First-principles data

Within r²SCAN+rVV10 shifted to the HSE06 gap, Na2In2Se3S (space group C2) is found to have a refractive index at long wavelengths of 2.22, an electronic permittivity of 4.92, a refractive index at 589 nm of 2.37, a birefringence at long wavelengths of 0.088, a birefringence at 589 nm of 0.073 and an onset of direct absorption at 1 per μm of 2.59 eV.

the Nb-Mo compound NbMo4 (space group C2/m) was studied in DFT (r2SCAN), where its absorption of a small sphere in water (400 to 700 nm) equals 9.8 μm²/μm³ and its absorption of a small sphere in water (700 to 1350 nm) equals 3.8 μm²/μm³.

Li2SrSnBr6 (lithium strontium tin bromide) (space group C2/c) was studied in r²SCAN+rVV10, where its energy above hull equals 57 meV/atom, its cohesive energy equals 3.37 eV/atom, its density equals 3.69 g/cm³ and its formation energy with spin-orbit coupling equals -1.612 eV/atom.

the Sr-Mg-Ag-Zn compound SrMgAg2Zn2 (space group P-3m1) was studied in DFT (r2SCAN), where its wavelength (dip in reflectance) equals 520 nm and its reflectance (dip in reflectance) equals 52 %.

Nb3Ni2 (space group I4/mmm) was studied in DFT (r2SCAN), where its density equals 8.848 g/cm³, its mean distance to the nearest neighbour equals 2.699 Å, its lattice constant a equals 2.737 Å, its lattice constant c equals 19.85 Å and its mean distance from the Ni site to its 12 nearest neighbours equals 2.712 Å.

Within r²SCAN+rVV10, Y8GeSb4Se3 (space group R-3m) is found to have a colour CIELAB (L*) of 65, a colour CIELAB (a*) of 1, a colour CIELAB (b*) of -1 and a colour CIELAB (C*) of 1.

WTi3C4 (space group Pmm2) was studied in DFT-PBEsol, where its lowest optical phonon at the zone centre (negative if imaginary) equals -51.39 cm⁻¹.

bismuth sulfide (space group C2/m) was studied in r²SCAN and r²SCAN+rVV10, where its highest polar longitudinal frequency equals 295 cm-1.